Computed values

Task: estimate the DFT (PBEsol) result for Cs2AgBr (P4/mmm).
Answer: unit cell volume (4 atoms) 158.3 Å³ and volume per atom 39.58 Å³

Q: What does optPBE-vdW give for Au2ZnGa3 (Pn-3m)?
A: The volume of the conventional unit cell (12 atoms) is 241.9 Å³ and the volume per atom is 20.16 Å³.

Task: estimate the r2SCAN meta-GGA result for LiZrIrSn (F-43m).
Answer: unit cell volume (Z = 4) 269.4 Å³

Task: estimate the DFT (PBE) result for Sn7Ti4Co4 (I4/mmm).
Answer: conventional cell volume 1052 Å³, number of formula units Z 4 and volume per atom 17.53 Å³

Task: estimate the r²SCAN0 result for SnAg2BaS4 (I222).
Answer: volume of the unit cell 404.2 Å³ and number of atoms in the cell 16

Q: What does rVV10 give for Zn2SeCl2 (C2/m) (remark: doubtful: it relaxed to a cell whose proportions differ from the given one's by over 8%)?
A: The volume of the conventional unit cell is 211.3 Å³ and the number of formula units Z is 2.

Task: estimate the r2SCAN meta-GGA result for BeTiC (P63/mmc).
Answer: volume of the unit cell (6 atoms) 51.78 Å³

Q: What does DFT-LDA give for Mg2Ge3 (Pnnm)?
A: The unit cell volume is 198.9 Å³, the number of formula units Z is 2 and the volume per atom is 19.89 Å³.

Q: What does MS2 give for ZrGeO4 (P-4m2)?
A: The unit cell volume is 63.36 Å³ and the number of formula units Z is 1.

Task: estimate the r2SCAN meta-GGA result for Sc6MgC2O6 (Fmmm).
Answer: unit cell volume 709.2 Å³ and number of formula units Z 4

Task: estimate the SevenNet-l3i5 (machine-learned potential) result for SnBaSO2 (P4/mmm).
Answer: unit cell volume 92.27 Å³, number of formula units Z 1 and volume per atom 18.45 Å³

Task: estimate the r²SCAN+rVV10 result for NiPtCoSi3 (R3m).
Answer: volume of the conventional unit cell (hexagonal axes, Z = 3) 240.9 Å³